First-principles data

crystal	space group	functional	remark	result
Sr2MoO5	P1	r2SCAN	signs depend on the cell's orientation	piezoelectric stress constant (e21) 0.00 C m⁻²; piezoelectric stress constant (e22) 0.00 C m⁻²; piezoelectric stress constant (e23) 0.00 C m⁻²; piezoelectric stress constant (e24) 0.00 C m⁻²; piezoelectric stress constant (e25) 0.03 C m⁻²; piezoelectric stress constant (e26) -0.03 C m⁻²
CsNiVBr6	C2	r2SCAN+U+rVV10	-	principal component of the electric field gradient at the cesium site -7.56 ×10²¹ V/m²; cesium electric field gradient (EFG) asymmetry parameter 0.03; modulus of the cesium nuclear quadrupole coupling e²Qq/h 0.627 MHz; maximum cesium nuclear quadrupole resonance (NQR) frequency 0.134 MHz; principal component of the electric field gradient at the nickel site 0.82 ×10²¹ V/m²; nickel electric field gradient (EFG) asymmetry parameter 0.29
Sr2Pt3AlSi4	P-4m2	r2SCAN	-	mean Sr Bader volume 16.8 Å^3; mean Pt Bader volume 25.6 Å^3; mean Al Bader volume 8.4 Å^3; mean Si Bader volume 16.5 Å^3
RbYAuTe3	Cmcm	r2SCAN+rVV10	-	avg. Im ε_inter for λ from 800 to 2500 nm 6.8
LiAgGa2S4	I-4	r2SCAN+rVV10	-	crystallographic density Dx 3.88 g/cm³; formation energy with respect to competing phases -1 meV/atom; E_coh per atom 3.80 eV/atom
La2YScO	P4/mmm	r2SCAN+rVV10	-	principal component of the electric field gradient at the lanthanum site -16.3 ×10²¹ V/m²; lanthanum electric field gradient (EFG) asymmetry parameter 0.55; modulus of the lanthanum nuclear quadrupole coupling e²Qq/h 81.1 MHz; maximum lanthanum nuclear quadrupole resonance (NQR) frequency 16.8 MHz; principal component of the electric field gradient at the yttrium site 3.19 ×10²¹ V/m²; yttrium electric field gradient (EFG) asymmetry parameter 0.00
CaFeZnAs2	P4/nmm	r2SCAN	-	maximum atomic magnetic moment μ_max 2.79 Bohr magnetons; μ0M 0.00 T; magnitude of the spin polarisation P at the Fermi energy 0.00 %; energy of the lowest non-ferromagnetic order relative to the ferromagnetic state -238 meV per magnetic atom
LaPd2Ge	Pnma	r2SCAN	-	E_form -0.9 eV/atom
Cs6US6	R-3	r2SCAN+rVV10	-	valence-band hole effective mass within the ab plane 2.4 m_0; hole effective mass along [001] 3.6 m_0
C18H8N4O2	C2/m	AK13	doubtful	CBM effective mass 3.27 m_0
K3Cu3P2	R-3m	HSE06	-	calculated E_gap 2.1 eV
Ti5CuAl4	P4/mmm	EAM (force field)	-	minimum optical phonon frequency ω_min at the Γ point (imaginary modes negative) 42.92 1/cm
Sc2Hf3CO2	P63/mmc	r2SCAN	-	net magnetic moment μ 0.0 μ_B/atom
Cu2CdSnSe2S2	C2	r2SCAN	-	crystallographic density Dx 5.28 g/cm³; formation energy with respect to competing phases 16 meV/atom; E_coh per atom 3.37 eV/atom
BaMg2GaSi	I4mm	r2SCAN	-	λ 0.26; Σλ_ν/λ for the three lowest phonon branches (ν = 1–3) 30 %; critical temperature for superconductivity 0.00 K; Tc^aniso 0.00 K; phonon-enhanced Sommerfeld coefficient 4.5 mJ/(K² mol of formula units); total DOS at the Fermi level (both spins) 0.31 per eV per atom
Au12Zn3In	P4/mmm	r2SCAN	-	reflectivity at 450 nm 54 %; reflectivity at 550 nm 58 %; reflectivity at 633 nm 70 %; reflectivity at 650 nm 73 %